Calculated properties

At the r²SCAN level, interstitial He in Ni2Al3Si (I4/mmm) shows a change in total magnetic moment of the cell on adding one He atom of 0.00 μ_B.